DFT-r2SCAN run on ScIn2N3 (Cmc21, no. 36) finished: volume of the unit cell = 365.7 Å³, number of formula units Z = 4, volume per atom = 15.24 Å³
PET-OMAD-S (machine-learned potential) run on MgCdTe2 (R3m, no. 160) finished: volume of the unit cell (hexagonal axes) = 405.3 Å³, number of formula units Z = 3
DFT-PBEsol run on AgZr2Sn (I4/mmm, no. 139) finished: volume of the unit cell = 161.6 Å³, number of atoms in the cell = 8
DFT (LDA) run on Fe7Pt (Im-3m, no. 229) finished: volume of the unit cell = 181.7 Å³, number of atoms in the cell = 16
PET-MAD-S 1.6+D3(BJ) (machine-learned potential) run on chalcopyrite AgGaSe2 (I-42d) finished: volume of the unit cell = 390.5 Å³, number of atoms in the cell = 16, volume per atom = 24.41 Å³
HSEsol run on RbAgBr3 (I4/mmm) finished: volume of the unit cell (40 atoms) = 1212 Å³, volume per atom = 30.30 Å³
DFT-PBEsol run on Cd2SSe (P3m1) finished: volume of the unit cell = 105.9 Å³, number of formula units Z = 1
DFT-PBEsol run on Li2AlGaTe4 (I-4) finished: volume of the unit cell = 471.2 Å³, number of atoms in the cell = 16, volume per atom = 29.45 Å³
PET-OMAD-S (machine-learned potential) run on AuCuSn2 (P-3m1, no. 164) finished: volume of the unit cell = 81.10 Å³, number of atoms in the cell = 4
DFT-r2SCAN run on cubic RbPbBr3 finished: volume of the unit cell (Z = 1) = 206.6 Å³, volume per atom = 41.33 Å³
r2SCAN-L run on SrPd5 (P6/mmm, no. 191) finished: volume of the unit cell (6 atoms) = 113.9 Å³
MACE-MPA-0 (machine-learned potential) run on SnGeSe2 (R-3m, no. 166) finished: volume of the unit cell (hexagonal axes, 12 atoms) = 300.3 Å³
r2SCAN+rVV10 run on Zr2Ag2InSn3 (Fmmm, no. 69) finished: volume of the unit cell (32 atoms) = 669.0 Å³
r2SCAN+rVV10 run on Cs4Cu2BiAs (Amm2, no. 38) finished: volume of the unit cell = 590.7 Å³, number of formula units Z = 2
DFT-r2SCAN run on Be2GeSiN4 (Pc, no. 7) finished: volume of the unit cell = 140.0 Å³, number of formula units Z = 2
DFT-r2SCAN run on Ga2Sn2O5 (Pbcn, no. 60) finished: volume of the unit cell (36 atoms) = 514.4 Å³
DFT-PBEsol run on Sc2Te2Se (Immm) finished: volume of the unit cell (Z = 2) = 266.9 Å³, volume per atom = 26.69 Å³
rev-vdW-DF2 run on GaB5N3P3 (P3m1) finished: volume of the unit cell (12 atoms) = 133.6 Å³, volume per atom = 11.13 Å³
r2SCAN+rVV10 run on CsErZnSe3 (Cmcm, no. 63) finished: volume of the unit cell (Z = 4) = 698.2 Å³, volume per atom = 29.09 Å³
PET-MAD-S 1.6 (machine-learned potential) run on GeSnSTe (P4/mmm, no. 123) finished: volume of the unit cell = 106.0 Å³, number of formula units Z = 1, volume per atom = 26.49 Å³
DFT-r2SCAN run on Ti3Co2Ga (P4/mmm, no. 123) finished: volume of the unit cell (Z = 1) = 82.68 Å³
DFT-PBEsol run on Ta3Nb3AsP5 (Cm) finished: volume of the unit cell (Z = 2) = 378.4 Å³
vdW-DF-C09 run on Ba2SO (P4/mmm, no. 123) finished: volume of the unit cell (Z = 1) = 108.9 Å³
DFT-r2SCAN run on Hf3Ta7C6 (Pm, no. 6) finished: volume of the unit cell = 218.9 Å³, number of atoms in the cell = 16
vdW-DF-cx run on cubic Cs2AgInCl6 finished: volume of the unit cell = 1150 Å³, number of formula units Z = 4
DFT-PBE run on ScY (R-3m, no. 166) finished: volume of the unit cell (hexagonal axes, Z = 3) = 169.8 Å³
BEEF-vdW run on Pt3Rh (Pm-3m) finished: volume of the unit cell = 62.03 Å³, number of formula units Z = 1
DFT-PBEsol run on Rb2AgBr3Cl (Amm2, no. 38) finished: volume of the unit cell (Z = 2) = 493.3 Å³, volume per atom = 35.23 Å³
DFT-r2SCAN run on Y4AgSi3As2 (R-3m, no. 166) finished: volume of the unit cell (hexagonal axes) = 1313 Å³, number of formula units Z = 6
SevenNet-0+D3(BJ) (machine-learned potential) run on YScAlN3 (I4mm, no. 107) finished: volume of the unit cell = 140.1 Å³, number of atoms in the cell = 12, volume per atom = 11.67 Å³
DFT-r2SCAN run on Fe2Pd6Ga (Fmmm, no. 69) finished: volume of the unit cell (Z = 4) = 518.0 Å³
DFT-r2SCAN run on CaPtAl5 (P4/mmm, no. 123) finished: volume of the unit cell = 128.2 Å³, number of atoms in the cell = 7